With r2SCAN, we obtain for LaMgNi2Zn2 [P-3m1] an energy above the convex hull of 48 meV/atom, an atomization energy per atom of 3.26 eV per atom, a DOS at the Fermi level of 0.41 per eV per atom, a bare electronic specific heat coefficient γ of 5.82 mJ/(mol K²) and a ρ of 6.46 g/cc.

With r2SCAN, we obtain for Ag6ScF12 [R-3] an energy above the convex hull of 9 meV/atom, an atomization energy per atom of 3.56 eV per atom, a DOS at the Fermi level of 0.35 per eV per atom, a bare electronic specific heat coefficient γ of 15.6 mJ/(mol K²) and a ρ of 5.46 g/cc.

With r2SCAN, we obtain for BaMg3Pb2 [C2/m] an energy above the convex hull of 16 meV/atom, an atomization energy per atom of 2.55 eV per atom, a DOS at the Fermi level of 0.29 per eV per atom, a bare electronic specific heat coefficient γ of 4.08 mJ/(mol K²), a ρ of 5.75 g/cc and a ΔHf (incl. SOC) of -0.428 eV per atom.

Calculations on PrPd2Ge [Pnma] with r2SCAN yield an energy above the convex hull of 0.0 meV/atom, a DOS at the Fermi level of 0.40 per eV per atom, a bare electronic specific heat coefficient γ of 3.80 mJ/(mol K²) and a ρ of 9.10 g/cc.

With r2SCAN, we obtain for Y3CuAg2 [P4/mmm] an energy above the convex hull of 10 meV/atom, an atomization energy per atom of 3.95 eV per atom, a DOS at the Fermi level of 0.55 per eV per atom, a bare electronic specific heat coefficient γ of 7.80 mJ/(mol K²) and a ρ of 6.63 g/cc.

Calculations on RhTh2Br2 [R-3m] with r2SCAN+rVV10 yield an energy above the convex hull of 0.0 meV/atom, an atomization energy per atom of 5.70 eV per atom, a DOS at the Fermi level of 0.56 per eV per atom, a bare electronic specific heat coefficient γ of 6.65 mJ/(mol K²), a ρ of 8.01 g/cc and a ΔHf (incl. SOC) of -1.405 eV per atom.

Calculations on Ba2PtInO6 [Fm-3m] with r2SCAN yield an energy above the convex hull of 8 meV/atom, an atomization energy per atom of 4.85 eV per atom, a DOS at the Fermi level of 0.51 per eV per atom, a bare electronic specific heat coefficient γ of 12.0 mJ/(mol K²), a ρ of 8.08 g/cc and a ΔHf (incl. SOC) of -1.956 eV per atom.

With r2SCAN, we obtain for CaAg [Pm-3m] an energy above the convex hull of 30 meV/atom, an atomization energy per atom of 2.75 eV per atom, a DOS at the Fermi level of 0.78 per eV per atom, a bare electronic specific heat coefficient γ of 3.66 mJ/(mol K²) and a ρ of 4.91 g/cc.

Calculations on NbNi8 [I4/mmm] with r2SCAN yield an energy above the convex hull of 29 meV/atom, an atomization energy per atom of 4.95 eV per atom, a DOS at the Fermi level of 1.09 per eV per atom, a bare electronic specific heat coefficient γ of 23.04 mJ/(mol K²) and a ρ of 9.29 g/cc.

With r2SCAN, we obtain for Y2Co2Zn15 [R-3m] an energy above the convex hull of 43 meV/atom, an atomization energy per atom of 2.32 eV per atom, a DOS at the Fermi level of 0.32 per eV per atom, a bare electronic specific heat coefficient γ of 14.2 mJ/(mol K²) and a ρ of 7.40 g/cc.

With r2SCAN, we obtain for Sc3IrGa2AlGe2 [Amm2] an energy above the convex hull of 0.0 meV/atom, an atomization energy per atom of 4.92 eV per atom, a DOS at the Fermi level of 0.26 per eV per atom, a bare electronic specific heat coefficient γ of 5.49 mJ/(mol K²), a ρ of 6.79 g/cc and a ΔHf (incl. SOC) of -0.888 eV per atom.

With r2SCAN, we obtain for Cs2Tl3Sb [C2/c] an energy above the convex hull of 24 meV/atom, an atomization energy per atom of 1.99 eV per atom, a DOS at the Fermi level of 0.36 per eV per atom, a bare electronic specific heat coefficient γ of 5.10 mJ/(mol K²), a ρ of 6.31 g/cc and a ΔHf (incl. SOC) of -0.326 eV per atom.

With r2SCAN, we obtain for Rh2PdGa3 [P4/mmm] an energy above the convex hull of 46 meV/atom, an atomization energy per atom of 4.57 eV per atom, a DOS at the Fermi level of 0.32 per eV per atom, a bare electronic specific heat coefficient γ of 4.62 mJ/(mol K²) and a ρ of 10.38 g/cc.

Calculations on Sc2TiNi3 [Immm] with r2SCAN yield an energy above the convex hull of 0.0 meV/atom, an atomization energy per atom of 4.91 eV per atom, a DOS at the Fermi level of 0.54 per eV per atom, a bare electronic specific heat coefficient γ of 7.68 mJ/(mol K²) and a ρ of 5.71 g/cc.

With r2SCAN+rVV10, we obtain for TaMoSb [P4/nmm] an energy above the convex hull of 106 meV/atom, an atomization energy per atom of 5.80 eV per atom, a DOS at the Fermi level of 0.56 per eV per atom, a bare electronic specific heat coefficient γ of 3.96 mJ/(mol K²), a ρ of 11.17 g/cc and a ΔHf (incl. SOC) of -0.090 eV per atom.

With r2SCAN, we obtain for MgZr6Sb2 [P-62m] an energy above the convex hull of 94 meV/atom, an atomization energy per atom of 4.97 eV per atom, a DOS at the Fermi level of 0.63 per eV per atom, a bare electronic specific heat coefficient γ of 13.23 mJ/(mol K²), a ρ of 6.62 g/cc and a ΔHf (incl. SOC) of -0.418 eV per atom.